Simulation summary

We ran r2SCAN meta-GGA on Cl1 H2 K2 Na1 in #123 and found that its distance to the next valence band is 1.90 eV. We ran r2SCAN+rVV10 on I4 In1 Li1 Na2 in #63 and found that its field gradient Vzz (Na) is 0.21 ×10²¹ V/m², its field gradient's asymmetry (Na) is 0.39, its quadrupole coupling size (Na) is 0.521 MHz, its highest NQR line (Na) is 0.267 MHz, its field gradient Vzz (Li) is 0.00 ×10²¹ V/m² and its field gradient Vzz (In) is -1.85 ×10²¹ V/m². When the MoN(10$\bar{1}$0)/MoC(10$\bar{1}$0) interface, coincidence cell 2 is calculated with r2SCAN+rVV10, the work of separation is 4.26 J/m² and the shortest distance across is 1.41 Å. When Fr1 H1 Pt1 in #63 is calculated with HSE06 hybrid DFT, the energy of formation is -0.32 eV per atom.